DFT results

β-V2N in P-31m; SevenNet-0 (machine-learned potential); unit cell volume 94.79 Å³; number of atoms in the cell 9
As₂Fe₃Hf₂ in R3m, No. 160; hybrid DFT (HSE06); unit cell volume (hexagonal axes, Z = 3) 293.4 Å³; volume per atom 13.97 Å³
AgTlVF6 in F-43m; PET-OMat-S (machine-learned potential); cell volume 657.6 Å³; number of atoms in the cell 36
Nb6BC3 in Amm2; DFT (PBEsol); cell volume V (20 atoms) 238.3 Å³; volume per atom 11.92 Å³
HfN₄Nb₃ in Pm3̄m, No. 221; DFT (PBEsol); unit cell volume (8 atoms) 85.85 Å³
CoPt4 in I4/mmm; DFT (r2SCAN); unit cell volume 145.3 Å³; number of formula units Z 2
AgZr₂ in I4/mmm, No. 139; AM05; unit-cell volume (6 atoms) 123.5 Å³
Ni₄ZnZr in F4̄3m, No. 216; SevenNet-l3i5 (machine-learned potential); cell volume V (24 atoms) 311.4 Å³
cubic F₆K₃Sc in Fm3̄m, No. 225; DFT (PBEsol); unit cell volume (Z = 4) 711.8 Å³
Bi₂NaO₄Rb in C2, No. 5; PBE+D4 (remark: doubtful: it relaxed to a cell whose proportions differ from the given one's by over 8%); unit cell volume (16 atoms) 314.5 Å³
CsMo₂O₈Y in P3̄m1, No. 164; hybrid DFT (HSE06); unit-cell volume (Z = 1) 262.8 Å³; volume per atom 21.90 Å³
CoGa₇In₈Sb₁₆ in I4̄2m, No. 121; r2SCANh; unit cell volume 2012 Å³; number of formula units Z 2; volume per atom 31.43 Å³
Al₃As₂P in I4̄m2, No. 119; DFT (PBEsol); volume of the conventional unit cell 265.4 Å³; number of atoms in the cell 12; volume per atom 22.12 Å³
RbNaHgSnTe4 in C2; DFT (r2SCAN); unit-cell volume (16 atoms) 622.7 Å³
beta1-Ni₃Si; DFT (PBEsol); cell volume (Z = 1) 41.45 Å³
ClIN in P1̄, No. 2; r2SCAN+D3(BJ); unit cell volume (Z = 2) 189.8 Å³
Hf₂N₃Nb in Cmcm, No. 63; PET-OMAD-S (machine-learned potential); volume of the conventional unit cell (24 atoms) 266.7 Å³; volume per atom 11.11 Å³
GeTi₃ in Pm3̄m, No. 221; mBEEF; unit cell volume (4 atoms) 63.14 Å³
Zn2Ge in Fm-3m; hybrid DFT (HSE06); cell volume V (12 atoms) 218.4 Å³
H₆Ir₂Mg₃ in P3̄m1, No. 164; DFT (r2SCAN); cell volume V 101.6 Å³; number of atoms in the cell 11
La₆SSb₃Se₂ in C2/m, No. 12; r2SCAN+rVV10; unit cell volume (24 atoms) 741.1 Å³
AlAs₂Ga in Pm, No. 6; DFT (PBEsol) (remark: doubtful: it relaxed to a cell whose proportions differ from the given one's by over 8%); cell volume 91.26 Å³; number of formula units Z 1
SnP2O7 in P21/c; DFT (r2SCAN); cell volume V (40 atoms) 547.2 Å³
As₂GeMgO₈ in C2/m, No. 12; hybrid DFT (HSE06); cell volume 274.3 Å³; number of atoms in the cell 24